Calculations on La₃GeTe₂ in No. 71 with r²SCAN+rVV10 yield a hyperbolic bandwidth of 0.00 eV and an absorptive part ε_2 of the interband dielectric function averaged from 800 to 2500 nm of 3.1.

Calculations on TiZrO₄ in No. 1 with r²SCAN shifted to the HSE06 gap yield an absorption threshold for vertical transitions at α = 1 μm⁻¹ of 4.58 eV, a calculated onset energy in excess of the band gap E_g of 0.17 eV, an absorption threshold for vertical transitions at α = 10 μm⁻¹ of 4.88 eV, an absorption coefficient at 589 nm from direct transitions of 0.00 per μm and a η_max of an ideal 0.5 μm thick solar cell (direct transitions only) of 0.0 %.

With r²SCAN with spin–orbit coupling, we obtain for MoCo2Pt in I-4m2 a spin magnetisation of 0.61 T.

Calculations on Mo₂Nb in No. 69 with DFT-r2SCAN yield a magnetic moment per atom of 0.00 Bohr magnetons per atom.

Calculations on In₃AsSe₆ in No. 2 with r²SCAN+rVV10 yield a single-crystal elastic constant C24 of -3.8 GPa, a single-crystal elastic constant C25 of 2.1 GPa, a single-crystal elastic constant C26 of -5.1 GPa, a single-crystal elastic constant C34 of 8.3 GPa, a single-crystal elastic constant C35 of 2.8 GPa and a single-crystal elastic constant C36 of -6.5 GPa.

With r²SCAN+rVV10, we obtain for CICl₂F₃ in No. 64 a heat of formation of -1.08 eV per atom.

With v2-sregTM, we obtain for CrFePt6 in P4/mmm (+1.6% biaxial strain in the (110) plane, other dimensions held) a N(E) within ~0.2 eV of E_F of 1.104 states/eV per atom, a spin polarisation of the electronic states near the Fermi level of 29.20 % and a maximum spin magnetic moment on a single atom of 3.382 Bohr magnetons.

With DFT-PBEsol, we obtain for MgTiPt2 in P4/mmm (remark: without LO-TO splitting) a highest Γ-point phonon frequency of 315 1/cm.